DFT results

r²SCAN+U+rVV10 shifted to the HSE06 gap predicts that Mn3In2Br8 [C2/m] has a long-wavelength refractive index of 2.03, an ion-clamped dielectric constant of 4.12, a real refractive index (589 nm) of 2.11, a birefringence Δn at long wavelengths of 0.082, a birefringence at a wavelength of 589 nm of 0.100 and a constringence of 16.
r²SCAN+rVV10 shifted to the HSE06 gap gives Ag5GaCl8 [I-4] a long-wavelength refractive index of 1.83, an ion-clamped dielectric constant of 3.34, a real refractive index (589 nm) of 1.87, a birefringence Δn at long wavelengths of 0.001, a birefringence at a wavelength of 589 nm of 0.008 and a constringence of 24.
r²SCAN+rVV10 shifted to the HSE06 gap gives CsCu₂K₃P₂ [Pm] a long-wavelength refractive index of 2.46, an ion-clamped dielectric constant of 6.05, a real refractive index (589 nm) of 2.99, a birefringence Δn at long wavelengths of 0.370, a birefringence at a wavelength of 589 nm of 1.072 and a direct-transition absorption onset at α = 1 × 10⁴ cm⁻¹ of 1.98 eV.
r²SCAN+U+rVV10 shifted to the HSE06 gap gives AgBr₄Cr [P2/m] a long-wavelength refractive index of 2.22, an ion-clamped dielectric constant of 4.92, a real refractive index (589 nm) of 2.50, a birefringence Δn at long wavelengths of 0.082, a birefringence at a wavelength of 589 nm of 0.356 and a direct-transition absorption onset at α = 1 × 10⁴ cm⁻¹ of 1.96 eV.
r²SCAN shifted to the HSE06 gap predicts that PdSi64 [R-3m] has a long-wavelength refractive index of 3.42, an ion-clamped dielectric constant of 11.7, a real refractive index (589 nm) of 3.91, a birefringence Δn at long wavelengths of 0.054, a birefringence at a wavelength of 589 nm of 0.084 and a direct-transition absorption onset at α = 1 × 10⁴ cm⁻¹ of 1.91 eV.
r²SCAN+rVV10 shifted to the HSE06 gap predicts that C₁₆H₁₇N₃O₄ [P-1] has a long-wavelength refractive index of 1.92, an ion-clamped dielectric constant of 3.69, a real refractive index (589 nm) of 2.16, a birefringence Δn at long wavelengths of 0.768, a birefringence at a wavelength of 589 nm of 1.249 and a direct-transition absorption onset at α = 1 × 10⁴ cm⁻¹ of 2.60 eV.
r²SCAN+rVV10 shifted to the HSE06 gap predicts that C₈H₄N₂O₂ [P2₁/c] has a long-wavelength refractive index of 1.88, an ion-clamped dielectric constant of 3.52, a real refractive index (589 nm) of 1.95, a birefringence Δn at long wavelengths of 0.492, a birefringence at a wavelength of 589 nm of 0.569 and a constringence of 15.
r²SCAN shifted to the HSE06 gap predicts that BiI₅K₂O₁₅ [Aem2] has a long-wavelength refractive index of 1.98, an ion-clamped dielectric constant of 3.92, a real refractive index (589 nm) of 2.04, a birefringence Δn at long wavelengths of 0.036, a birefringence at a wavelength of 589 nm of 0.041 and a constringence of 23.
r²SCAN+rVV10 shifted to the HSE06 gap predicts that CsMg₄P₃ [P4/mmm] has a long-wavelength refractive index of 2.49, an ion-clamped dielectric constant of 6.22, a real refractive index (589 nm) of 2.72, a birefringence Δn at long wavelengths of 0.032, a birefringence at a wavelength of 589 nm of 0.036 and a direct-transition absorption onset at α = 1 × 10⁴ cm⁻¹ of 2.66 eV.
r²SCAN shifted to the HSE06 gap gives Pu2O3 [P-3m1] a long-wavelength refractive index of 2.66, an ion-clamped dielectric constant of 7.08, a real refractive index (589 nm) of 3.37, a birefringence Δn at long wavelengths of 0.077, a birefringence at a wavelength of 589 nm of 0.163 and a direct-transition absorption onset at α = 1 × 10⁴ cm⁻¹ of 2.25 eV. When Pu2O3 (phase not stated) is measured, the refractive index is 2.44 (at 671 nm).
r²SCAN+rVV10 shifted to the HSE06 gap predicts that Br₉CdCs₃Pb₂ [P-3m1] has a long-wavelength refractive index of 2.01, an ion-clamped dielectric constant of 4.05, a real refractive index (589 nm) of 2.13, a birefringence Δn at long wavelengths of 0.001, a birefringence at a wavelength of 589 nm of 0.003 and a constringence of 9.8.
r²SCAN+rVV10 shifted to the HSE06 gap predicts that TbFe(CN)₆·4H₂O [Cmcm] has a long-wavelength refractive index of 1.65, an ion-clamped dielectric constant of 2.74, a real refractive index (589 nm) of 1.68, a birefringence Δn at long wavelengths of 0.017, a birefringence at a wavelength of 589 nm of 0.023 and a constringence of 31.
r²SCAN shifted to the HSE06 gap gives pyrochlore Nd₂O₇Tc₂ (remark: 4f levels left out) a long-wavelength refractive index of 2.30, an ion-clamped dielectric constant of 5.30, a real refractive index (589 nm) of 2.41, a constringence of 13, a direct-transition absorption onset at α = 1 × 10⁴ cm⁻¹ of 3.05 eV and a calculated onset–gap separation (E_onset − E_gap) of 0.22 eV.
r²SCAN+U shifted to the HSE06 gap gives Ba2CaV2Si4O14 [P1] a long-wavelength refractive index of 1.72, an ion-clamped dielectric constant of 2.96, a real refractive index (589 nm) of 1.74, a birefringence Δn at long wavelengths of 0.082, a birefringence at a wavelength of 589 nm of 0.090 and a constringence of 47.
r²SCAN+rVV10 shifted to the HSE06 gap gives AuInSe2 [P-1] a long-wavelength refractive index of 2.87, an ion-clamped dielectric constant of 8.23, a real refractive index (589 nm) of 3.29, a birefringence Δn at long wavelengths of 0.297, a birefringence at a wavelength of 589 nm of 0.374 and a direct-transition absorption onset at α = 1 × 10⁴ cm⁻¹ of 1.75 eV.
r²SCAN shifted to the HSE06 gap gives HfLi₂MgS₄ [I-4m2] a long-wavelength refractive index of 2.51, an ion-clamped dielectric constant of 6.29, a real refractive index (589 nm) of 2.71, a birefringence Δn at long wavelengths of 0.012, a birefringence at a wavelength of 589 nm of 0.023 and a direct-transition absorption onset at α = 1 × 10⁴ cm⁻¹ of 2.76 eV.
r²SCAN+U shifted to the HSE06 gap gives ilmenite-type NiMnO3 [R-3] a long-wavelength refractive index of 2.51, an ion-clamped dielectric constant of 6.32, a real refractive index (589 nm) of 2.68, a birefringence Δn at long wavelengths of 0.052, a birefringence at a wavelength of 589 nm of 0.063 and a constringence of 11.
r²SCAN+rVV10 shifted to the HSE06 gap gives BaS₂Sn [Pmc2₁] a long-wavelength refractive index of 2.81, an ion-clamped dielectric constant of 7.87, a real refractive index (589 nm) of 3.05, a birefringence Δn at long wavelengths of 0.413, a birefringence at a wavelength of 589 nm of 0.819 and a direct-transition absorption onset at α = 1 × 10⁴ cm⁻¹ of 1.31 eV.
r²SCAN+U shifted to the HSE06 gap gives alpha-B₂MnO₄ a long-wavelength refractive index of 1.76, an ion-clamped dielectric constant of 3.09, a real refractive index (589 nm) of 1.77, a birefringence Δn at long wavelengths of 0.021, a birefringence at a wavelength of 589 nm of 0.021 and a constringence of 75.
r²SCAN+U shifted to the HSE06 gap gives Mn₂O₁₄Si₄Zn₃ [C2/c] a long-wavelength refractive index of 1.78, an ion-clamped dielectric constant of 3.18, a real refractive index (589 nm) of 1.82, a birefringence Δn at long wavelengths of 0.044, a birefringence at a wavelength of 589 nm of 0.050 and a constringence of 33.
r²SCAN+rVV10 shifted to the HSE06 gap predicts that BaBr₆Th [Pmma] has a long-wavelength refractive index of 2.03, an ion-clamped dielectric constant of 4.12, a real refractive index (589 nm) of 2.09, a birefringence Δn at long wavelengths of 0.058, a birefringence at a wavelength of 589 nm of 0.063 and a constringence of 24.
r²SCAN shifted to the HSE06 gap predicts that AgBi₂FSe₃ [P2₁/m] has a long-wavelength refractive index of 3.65, an ion-clamped dielectric constant of 13.3, a real refractive index (589 nm) of 4.77, a birefringence Δn at long wavelengths of 0.640, a birefringence at a wavelength of 589 nm of 1.356 and a direct-transition absorption onset at α = 1 × 10⁴ cm⁻¹ of 1.63 eV.
r²SCAN+rVV10 shifted to the HSE06 gap predicts that As₂MnS₄ [C2/m] has a long-wavelength refractive index of 3.07, an ion-clamped dielectric constant of 9.44, a real refractive index (589 nm) of 3.49, a birefringence Δn at long wavelengths of 0.445, a birefringence at a wavelength of 589 nm of 0.399 and a direct-transition absorption onset at α = 1 × 10⁴ cm⁻¹ of 1.82 eV.
r²SCAN shifted to the HSE06 gap gives NaAlMo2O8 [P-3m1] a long-wavelength refractive index of 1.92, an ion-clamped dielectric constant of 3.67, a real refractive index (589 nm) of 1.96, a birefringence Δn at long wavelengths of 0.041, a birefringence at a wavelength of 589 nm of 0.043 and a constringence of 29.
r²SCAN+rVV10 shifted to the HSE06 gap gives Sn₂Te₅ [C2/m] a long-wavelength refractive index of 4.68, an ion-clamped dielectric constant of 21.9, a real refractive index (589 nm) of 4.45, a birefringence Δn at long wavelengths of 2.066, a birefringence at a wavelength of 589 nm of 1.286 and a direct-transition absorption onset at α = 1 × 10⁴ cm⁻¹ of 0.81 eV.
r²SCAN+rVV10 shifted to the HSE06 gap predicts that C₅H₁₁Cl₂O₃V [P-1] has a long-wavelength refractive index of 1.79, an ion-clamped dielectric constant of 3.22, a real refractive index (589 nm) of 1.85, a birefringence Δn at long wavelengths of 0.104, a birefringence at a wavelength of 589 nm of 0.132 and a constringence of 20.
r²SCAN+U shifted to the HSE06 gap gives low-temperature O₅V₃ a long-wavelength refractive index of 2.66, an ion-clamped dielectric constant of 7.10, a real refractive index (589 nm) of 3.48, a birefringence Δn at long wavelengths of 0.282, a birefringence at a wavelength of 589 nm of 0.623 and a direct-transition absorption onset at α = 1 × 10⁴ cm⁻¹ of 1.87 eV. In the lab, it shows an electronic permittivity of 3.3 (semiconducting low-temperature phase, single crystal, 296 K, reflectance spectra).
r²SCAN+rVV10 shifted to the HSE06 gap gives C₄H₁₀Cl₂GaN [P2₁/c] a long-wavelength refractive index of 1.63, an ion-clamped dielectric constant of 2.65, a real refractive index (589 nm) of 1.64, a birefringence Δn at long wavelengths of 0.045, a birefringence at a wavelength of 589 nm of 0.048 and a constringence of 53.
r²SCAN+rVV10 shifted to the HSE06 gap gives Br₈CaPb₂Sr [P2/m] a long-wavelength refractive index of 1.97, an ion-clamped dielectric constant of 3.86, a real refractive index (589 nm) of 2.03, a birefringence Δn at long wavelengths of 0.047, a birefringence at a wavelength of 589 nm of 0.053 and a constringence of 19.
r²SCAN+rVV10 shifted to the HSE06 gap gives InS [Immm] a long-wavelength refractive index of 2.66, an ion-clamped dielectric constant of 7.07, a real refractive index (589 nm) of 2.95, a birefringence Δn at long wavelengths of 0.275, a birefringence at a wavelength of 589 nm of 0.548 and a direct-transition absorption onset at α = 1 × 10⁴ cm⁻¹ of 2.35 eV.
r²SCAN+rVV10 shifted to the HSE06 gap predicts that Cl₄Cs₂F₂Ta [C2/m] has a long-wavelength refractive index of 1.68, an ion-clamped dielectric constant of 2.82, a real refractive index (589 nm) of 1.71, a birefringence Δn at long wavelengths of 0.078, a birefringence at a wavelength of 589 nm of 0.098 and a direct-transition absorption onset at α = 1 × 10⁴ cm⁻¹ of 2.83 eV.
r²SCAN+U shifted to the HSE06 gap predicts that AcMo3(BO3)4 [R32] has a long-wavelength refractive index of 1.96, an ion-clamped dielectric constant of 3.83, a real refractive index (589 nm) of 2.00, a birefringence Δn at long wavelengths of 0.075, a birefringence at a wavelength of 589 nm of 0.081 and a constringence of 31.